crystal, symmetry, functional, unit cell volume [Å³], number of atoms in the cell, volume per atom [Å³]
Au₂Ta, No. 65, GGA-PBEsol, 205.9, 12, 17.16